First-principles data

revPBE gives Ag3Ni (#187) (remark: doubtful) a net magnetic moment of 0.20 μB/formula unit.
r2SCAN+rVV10 gives In2AlSb3 (Cmc21) a net magnetic moment of 0.00 μB/formula unit.
PBE+U predicts that NbCr3O7 (#2) (remark: another spin order may be lower) has a net magnetic moment of 9.00 μB/formula unit.
r²SCAN gives Fe2Mn2GeAs (#51) a net magnetic moment of 5.29 μB/formula unit.
vdW-DF-cx gives Ag2Te5 (#166) a net magnetic moment of 0.00 μB/formula unit.
r2SCAN+rVV10 gives NbPdBiO5 (#6) a net magnetic moment of 0.00 μB/formula unit.
rVV10 predicts that MoTiNbSe6 (#156) has a net magnetic moment of 0.21 μB/formula unit.
PBE predicts that cubic Laves phase Rh2La has a net magnetic moment of 0.00 μB/formula unit.
r²SCAN predicts that V2Rh5Ge (Cmmm) (remark: the magnetic order is undecided) has a net magnetic moment of 0.00 μB/formula unit.
r2SCAN+U predicts that WBiO2 (#166) has a net magnetic moment of 0.00 μB/formula unit.
r²SCAN gives Au7Ca13 (#148) a net magnetic moment of 0.00 μB/formula unit.
LDA gives CoAl (#129) (remark: another spin order may be lower) a net magnetic moment of 0.80 μB/formula unit.
r²SCAN gives IrScPr2O6 (#14) (remark: 4f moments left out) a net magnetic moment of 0.00 μB/formula unit.
r²SCAN gives Ni5LaH7 (#186) (remark: the magnetic order is undecided) a net magnetic moment of 0.00 μB/formula unit.
r²SCAN gives Co2Ni3MgO8 (#166) a net magnetic moment of 4.00 μB/formula unit.
PBE0 gives CuGeF4 (#15) (remark: another spin order may be lower) a net magnetic moment of 1.00 μB/formula unit.
r²SCAN gives Ga5Cu2Ni3 (#123) a net magnetic moment of 0.00 μB/formula unit.
PBEsol gives Bi2Mn2Ra (#139) (remark: not the ground state) a net magnetic moment of 8.08 μB/formula unit.
AM05 gives Co3Ti3Ge2Si (#189) a net magnetic moment of 0.00 μB/formula unit.
r2SCAN+D4 gives Zr3Te4Cl4 (P3m1) a net magnetic moment of 0.00 μB/formula unit.
r²SCAN predicts that Ti2ZrO (#65) has a net magnetic moment of 0.00 μB/formula unit.
r²SCAN gives Co3Rh (#187) a net magnetic moment of 0.00 μB/formula unit.
r2SCAN+rVV10 predicts that SnMn4Cs2Sb2 (#139) has a net magnetic moment of 0.00 μB/formula unit.
r²SCAN predicts that Al7Au3Ca (#167) has a net magnetic moment of 0.00 μB/formula unit.